Calculated properties

Within r²SCAN, Fe4Ni in I4/m is found to have a crystal density of 8.07 g/cc, a formation energy ΔEcp relative to the most competing phases of 11 meV atom⁻¹, an atomisation energy per atom of 4.71 eV/atom and a density of states at the Fermi energy of 0.62 per eV per atom.

Within GGA-PBEsol, Li₂AgAsI₆ in #148 is found to have a crystal density of 5.228 g/cc, a mean nearest-neighbour distance of 2.891 Å, a cell parameter a of 7.201 Å, a lattice parameter c of 20.33 Å and a ⟨dNN⟩ (Ag site, 6-fold coordination) of 2.974 Å.

CuIn2AsSe2 in I-4m2 was studied in r²SCAN, where its crystal density equals 5.62 g/cc, its formation energy ΔEcp relative to the most competing phases equals 10 meV atom⁻¹ and its density of states at the Fermi energy equals 0.00 per eV per atom.

zinc aluminate spinel in #227 was studied in r²SCAN, where its crystal density equals 4.62 g/cc, its formation energy ΔEcp relative to the most competing phases equals -66 meV atom⁻¹ and its atomisation energy per atom equals 5.76 eV/atom. As measured, it has a density of 4.58 g/cm³ (293 K).

Ta₄Nb₄W intermetallic in #139 was studied in r²SCAN, where its crystal density equals 13.30 g/cc, its formation energy ΔEcp relative to the most competing phases equals 3 meV atom⁻¹, its atomisation energy per atom equals 7.31 eV/atom and its density of states at the Fermi energy equals 1.13 per eV per atom.

BeB₂C₂ in #59 was studied in r²SCAN+rVV10, where its crystal density equals 2.34 g/cc, its formation energy ΔEcp relative to the most competing phases equals 12 meV atom⁻¹ and its atomisation energy per atom equals 6.53 eV/atom.

Na₂SnOsO₆ (sodium tin osmium oxide) in #2 was studied in r²SCAN, where its crystal density equals 5.89 g/cc, its formation energy ΔEcp relative to the most competing phases equals 72 meV atom⁻¹ and its atomisation energy per atom equals 4.62 eV/atom.

Within r²SCAN, Lu₄O₅ (lutetium oxide) in #9 is found to have a crystal density of 9.28 g/cc, a formation energy ΔEcp relative to the most competing phases of 63 meV atom⁻¹ and an atomisation energy per atom of 7.01 eV/atom.

Hf₀.₇₉Mg₀.₁₆La₀.₀₅O₁.₈₁₅ glass was studied in r²SCAN+rVV10 (remark: a learned potential made the glass), where its volumetric mass density equals 8.60 g/cc.

Si₀.₇₈La₀.₂₂OxNy glass (N/(N+O) = 0.12) was studied in a learned potential, where its density (d) equals 3.322 g/cc, its atom density equals 69.117 atoms/nm³ and its mean cation coordination number equals 4.609.

Within r²SCAN, ZnSc₈Ti₉N₁₈ (zinc scandium titanium nitride) in #162 is found to have a crystal density of 4.99 g/cc, a formation energy ΔEcp relative to the most competing phases of 28 meV atom⁻¹, an atomisation energy per atom of 6.44 eV/atom and a density of states at the Fermi energy of 0.28 per eV per atom.

Within r²SCAN+rVV10, amorphous Ta50Zr30La20 oxide (remark: a learned potential made the glass) is found to have a volumetric mass density of 6.99 g/cc.

Within r²SCAN+rVV10, NbICl₃ in #71 is found to have a crystal density of 3.82 g/cc, a formation energy ΔEcp relative to the most competing phases of 14 meV atom⁻¹ and an atomisation energy per atom of 3.76 eV/atom.

Within r²SCAN, Ti₆Mo₂Ge (titanium molybdenum germanide) in #148 is found to have a crystal density of 6.25 g/cc, a formation energy ΔEcp relative to the most competing phases of 122 meV atom⁻¹, an atomisation energy per atom of 4.96 eV/atom and a density of states at the Fermi energy of 1.11 per eV per atom.

Within r²SCAN+rVV10, Bi₂Po₃ in #166 is found to have a crystal density of 9.43 g/cc, a formation energy ΔEcp relative to the most competing phases of -35 meV atom⁻¹, an atomisation energy per atom of 2.65 eV/atom and a density of states at the Fermi energy of 0.00 per eV per atom.

Hf₀.₈Lu₀.₁₂Ti₀.₀₈O₁.₉₄ glass was studied in r²SCAN+rVV10 (remark: a learned potential made the glass), where its volumetric mass density equals 9.24 g/cc.